We ran MS2 on dicalcium cuprate (Immm) and found that its cell volume V (12 atoms) is 149.2 Å³.
We ran DFT (r2SCAN) on Ti2Si2Se (P4/nmm) and found that its cell volume V is 171.1 Å³ and its number of atoms in the cell is 10.
When celestine (strontium sulfate) is calculated with HSEsol, the cell volume V (Z = 4) is 300.5 Å³.
We ran DFT-PBEsol on PtRu2Ti3 (P4/mmm) and found that its cell volume V is 87.19 Å³ and its number of formula units Z is 1.
When AlGa2P3 (P3m1) is calculated with PET-OMAD-S (machine-learned potential), the cell volume V (12 atoms) is 242.8 Å³.
We ran DFT-PBEsol on BiNaCs2F6 (P4/mmm) and found that its cell volume V (10 atoms) is 199.0 Å³.
We ran PET-MAD-S 1.6 (machine-learned potential) on cubic double perovskite lead magnesium tungstate and found that its cell volume V is 506.0 Å³, its number of formula units Z is 4 and its volume per atom is 12.65 Å³.
We ran HSE03 on ZrHfGe2O8 (Cm) and found that its cell volume V (24 atoms) is 292.6 Å³ and its volume per atom is 12.19 Å³.
We ran rev-vdW-DF2 on PtLaI (P-3m1) and found that its cell volume V is 198.4 Å³ and its number of formula units Z is 2.
When WMoSi4 (C2/m) is calculated with DFT (r2SCAN), the cell volume V is 160.6 Å³ and the number of formula units Z is 2.
When Hg2LaMg (Fm-3m) is calculated with PET-OMat-S (machine-learned potential), the cell volume V is 411.2 Å³ and the number of formula units Z is 4.
When Ca2Sr2SiGeO8 (C2) is calculated with vdW-DF3-opt2, the cell volume V is 402.5 Å³, the number of formula units Z is 2 and the volume per atom is 14.38 Å³.